Zn4SSeTe2 [Pmm2]; vdW-DF-C09; unit cell volume 163.8 Å³; number of formula units Z 1
IrZnIn2 [P6_3/mmc]; PET-OMAD-S (machine-learned potential); unit cell volume 145.3 Å³; number of formula units Z 2; volume per atom 18.16 Å³
HgZn7Te8 [Pm]; Stillinger-Weber (force field); unit cell volume 464.0 Å³; number of formula units Z 1
Hg2SSe [Amm2]; DFT (LDA) (remark: doubtful: it relaxed to a cell whose proportions differ from the given one's by over 8%); unit cell volume (8 atoms) 165.5 Å³; volume per atom 20.69 Å³
K4ZnSb2 [R-3m]; r2SCAN+D4; unit cell volume (hexagonal axes) 888.0 Å³; number of formula units Z 3
V2SiSe5 [P-1]; r2SCAN+rVV10; unit cell volume (Z = 8) 1466 Å³
GaAlP2 [P-4m2]; PBE+D3; unit cell volume (4 atoms) 83.06 Å³
Li3ScTi2Se6 [C2/m]; DFT (r2SCAN); unit cell volume 471.4 Å³; number of atoms in the cell 24
BaAu2Te2 [P-3m1]; r2SCAN+D3(BJ); unit cell volume 153.0 Å³; number of formula units Z 1
Hf3ZrO8 [I-42m]; DFT (PBE); unit cell volume 273.3 Å³; number of formula units Z 2
NiAg3Al [Cm]; EAM (force field); unit cell volume 159.2 Å³; number of atoms in the cell 10
Ba10AsP5 [Amm2]; PET-MAD-S 1.6 (machine-learned potential); unit cell volume 1142 Å³; number of atoms in the cell 32
magnesium ferrite [Fd-3m]; r2SCAN+U; unit cell volume 607.0 Å³; number of atoms in the cell 56
Ba3CuPdO5 [Cmmm]; DFT (r2SCAN); unit cell volume (40 atoms) 712.4 Å³; volume per atom 17.81 Å³
TaPt2Ni [I4/mmm]; r2SCAN-L; unit cell volume 118.0 Å³; number of atoms in the cell 8
WMoSe4 [P-6m2]; rev-vdW-DF2; unit cell volume 123.6 Å³; number of formula units Z 1; volume per atom 20.59 Å³
Hf3ZrN4 [R-3m]; DFT (PBE); unit cell volume (hexagonal axes, 24 atoms) 283.7 Å³
Ba3YWAs5 [P-1]; hybrid DFT (HSE06); unit cell volume 626.4 Å³; number of formula units Z 2; volume per atom 31.32 Å³
NaAgClI [P4/mmm]; r2SCAN+D3(BJ); unit cell volume 103.5 Å³; number of formula units Z 1
Cu2ZnGaTe4 [Ama2]; DFT (PBEsol); unit cell volume (32 atoms) 842.3 Å³; volume per atom 26.32 Å³
Cs2CuMnCl6 [I4/mmm]; SevenNet-0 (machine-learned potential); unit cell volume (20 atoms) 572.1 Å³
Mg3NCl2I [Pm]; DFT (LDA); unit cell volume (Z = 1) 159.1 Å³
TlBa2TaO6 [I4/m]; r2SCANh; unit cell volume 296.4 Å³; number of atoms in the cell 20; volume per atom 14.82 Å³
Sr2AgCuBiAs [Cm]; DFT (PBEsol); unit cell volume (24 atoms) 613.3 Å³
CuAgSn [P6_3/mmc]; vdW-DF3-opt2; unit cell volume (Z = 2) 111.6 Å³; volume per atom 18.60 Å³
SrSiF6 [F-43m]; DFT (PBE); unit cell volume 460.8 Å³; number of formula units Z 4
HAlSO5 [C2/c]; DFT (r2SCAN); unit cell volume 304.9 Å³; number of atoms in the cell 32
Na2BaMgV2O8 [P-3m1]; PBE0; unit cell volume 189.4 Å³; number of formula units Z 1
Ca3GaAs3 [Pnma]; hybrid DFT (HSE06); unit cell volume (28 atoms) 691.9 Å³
Ga2InN3 [P-3m1]; PET-OMat-S (machine-learned potential); unit cell volume (Z = 1) 65.17 Å³
CaBr3 [P-1]; r2SCAN+SOC; unit cell volume (8 atoms) 266.6 Å³
CaNi2Si2 [I4/mmm]; DFT (r2SCAN); unit cell volume 151.6 Å³; number of atoms in the cell 10